DFT results

Task: estimate the r2SCAN+rVV10 shifted to the HSE06 gap result for C10H13NO (P1).
Answer: refractive index at 589 nm (at 25° from c) 1.62, refractive index at 589 nm (at 8° from a) 1.76 and refractive index at 589 nm (at 14° from b) 1.78

Task: estimate the r2SCAN result for beta-diniobium carbide (No. 162).
Answer: resistivity at 300 K 37.5 μΩ cm
Experimentally, Nb2C (hcp, P63/mmc) has a resistivity of 65 μΩ cm (298 K).

Q: What does MS0 give for MgHf₄N₂S (No. 187)?
A: The formation energy is -1.22 eV/atom.

Q: What does r2SCAN+U give for Ru₂NiSr₆O₁₂ (No. 12)?
A: The elastic constant (C44) is 65.9 GPa, the elastic constant (C55) is 65.9 GPa, the elastic constant (C66) is 80.1 GPa, the elastic constant (C15) is -0.1 GPa, the elastic constant (C25) is -0.4 GPa and the elastic constant (C35) is 0.3 GPa.

Task: estimate the r2SCAN result for HfCr₂S₄ (No. 12).
Answer: plasma frequency 2.69 eV, rms Fermi velocity 3.62 ×10⁵ m/s, resistivity times mean free path 26.9 ×10⁻¹⁶ Ω m², lowest plasma frequency 1.61 eV, highest plasma frequency 3.46 eV and resistivity times mean free path along best axis 17.9 ×10⁻¹⁶ Ω m²

Task: estimate the r2SCAN+rVV10 result for the Mg(0001)/W-terminated WC(0001) interface.
Answer: work of separation 2.55 J/m², work of adhesion (at most twice the metal's surface energy) 1.33 J/m², contact angle 0 degrees and spacing 2.49 Å

Q: What does r2SCAN+rVV10 give for copper ditelluride (No. 58)?
A: The interband ε2 (0.5 eV) is 22, the interband ε2 (0.75 eV) is 27, the interband ε2 (1 eV) is 15, the interband ε2 (1.25 eV) is 14, the interband ε2 (1.5 eV) is 19 and the interband ε2 (2 eV) is 18.

Task: estimate the r2SCAN with HSE06 band edges result for a vacancy on the Dy sublattice in dysprosium oxyfluoride (No. 166) (remark: 4f levels left out).
Answer: transition level below conduction band (+3/+2) 6.07 eV, transition level above valence band (+2/+1) 1.02 eV, transition level below conduction band (+2/+1) 5.64 eV, transition level above valence band (+1/0) 1.84 eV and transition level below conduction band (+1/0) 4.82 eV

Q: What does HSE06 give for AgPH2Se2 (C2/m)?
A: The theoretical band gap is 2.13 eV.

Task: estimate the PBEsol result for AgZrHf₂ (No. 123).
Answer: lowest optical phonon at the zone centre (negative if imaginary) 85.62 cm⁻¹, resistivity from phonons at 300 K (in the basal plane) 29.59 μΩ cm, resistivity from phonons at 300 K (along c) 45.90 μΩ cm, electron-phonon coupling constant λ 0.365 and electrons' mean free path at 300 K 5.439 nm

Q: What does r2SCAN give for SmLi₂SbS₄ (No. 10)?
A: The electron effective mass is 0.46 m_e.

Task: estimate the r2SCAN+rVV10 result for AuK₂Sb (No. 63).
Answer: nearest neighbours (Au–Sb) 2.66 Å and nearest neighbours (K–Sb) 3.52 Å